{"compound": "monoclinic La2CuRuO6", "space_group": "C2/m", "method": "r2SCAN", "energy above hull [meV/atom]": 29, "cohesive energy [eV/atom]": 5.90, "states at Fermi level [per eV per atom]": 0.29, "unenhanced Sommerfeld coefficient [mJ/(mol K²)]": 6.8, "density [g/cm³]": 7.15}
{"compound": "La2Y4Sn3O2", "space_group": "I4/mmm", "method": "r2SCAN", "energy above hull [meV/atom]": 48, "cohesive energy [eV/atom]": 5.36, "states at Fermi level [per eV per atom]": 0.44, "unenhanced Sommerfeld coefficient [mJ/(mol K²)]": 11.3, "density [g/cm³]": 5.99, "formation energy with spin-orbit coupling [eV/atom]": -1.746}
{"compound": "orthorhombic Ta6V5Ru", "space_group": "Immm", "method": "r2SCAN", "energy above hull [meV/atom]": 73, "cohesive energy [eV/atom]": 6.57, "states at Fermi level [per eV per atom]": 1.18, "unenhanced Sommerfeld coefficient [mJ/(mol K²)]": 33.5, "density [g/cm³]": 12.62, "formation energy with spin-orbit coupling [eV/atom]": -0.133}
{"compound": "Nb4Pd", "space_group": "Fmmm", "method": "r2SCAN", "energy above hull [meV/atom]": 25, "cohesive energy [eV/atom]": 6.10, "states at Fermi level [per eV per atom]": 0.97, "unenhanced Sommerfeld coefficient [mJ/(mol K²)]": 11.50, "density [g/cm³]": 9.19}
{"compound": "tetragonal Sc3PdAu2", "space_group": "P4/mmm", "method": "r2SCAN", "energy above hull [meV/atom]": 6, "cohesive energy [eV/atom]": 4.71, "states at Fermi level [per eV per atom]": 0.60, "unenhanced Sommerfeld coefficient [mJ/(mol K²)]": 8.46, "density [g/cm³]": 9.31, "formation energy with spin-orbit coupling [eV/atom]": -0.895}
{"compound": "trigonal Y3Sb2S", "space_group": "P-3m1", "method": "r²SCAN+rVV10", "energy above hull [meV/atom]": 39, "cohesive energy [eV/atom]": 5.28, "states at Fermi level [per eV per atom]": 0.27, "unenhanced Sommerfeld coefficient [mJ/(mol K²)]": 3.78, "density [g/cm³]": 5.66, "formation energy with spin-orbit coupling [eV/atom]": -1.668}
{"compound": "Co2ZnGa", "space_group": "I4/mmm", "method": "r2SCAN", "energy above hull [meV/atom]": 49, "cohesive energy [eV/atom]": 3.51, "states at Fermi level [per eV per atom]": 0.54, "unenhanced Sommerfeld coefficient [mJ/(mol K²)]": 5.12, "density [g/cm³]": 8.94}
{"compound": "monoclinic ZrPdAu4", "space_group": "C2/m", "method": "r2SCAN", "energy above hull [meV/atom]": 48, "cohesive energy [eV/atom]": 4.32, "states at Fermi level [per eV per atom]": 0.30, "unenhanced Sommerfeld coefficient [mJ/(mol K²)]": 4.32, "density [g/cm³]": 15.64, "formation energy with spin-orbit coupling [eV/atom]": -0.429}
{"compound": "tetragonal SmPd2Si2", "space_group": "I4/mmm", "method": "r2SCAN", "energy above hull [meV/atom]": 0.0, "states at Fermi level [per eV per atom]": 0.41, "unenhanced Sommerfeld coefficient [mJ/(mol K²)]": 4.90, "density [g/cm³]": 8.02}
{"compound": "Zr8C2O", "space_group": "C2/m", "method": "r2SCAN", "energy above hull [meV/atom]": 62, "cohesive energy [eV/atom]": 6.68, "states at Fermi level [per eV per atom]": 0.48, "unenhanced Sommerfeld coefficient [mJ/(mol K²)]": 12.3, "density [g/cm³]": 6.40}
{"compound": "Pt2AuZn6", "space_group": "C2/m", "method": "r2SCAN", "energy above hull [meV/atom]": 49, "cohesive energy [eV/atom]": 2.99, "states at Fermi level [per eV per atom]": 0.24, "unenhanced Sommerfeld coefficient [mJ/(mol K²)]": 5.13, "density [g/cm³]": 12.54, "formation energy with spin-orbit coupling [eV/atom]": -0.358}
{"compound": "monoclinic Tb4Ni10Ga21", "space_group": "C2/m", "method": "r2SCAN", "energy above hull [meV/atom]": 13, "states at Fermi level [per eV per atom]": 0.28, "unenhanced Sommerfeld coefficient [mJ/(mol K²)]": 23.5, "density [g/cm³]": 8.43}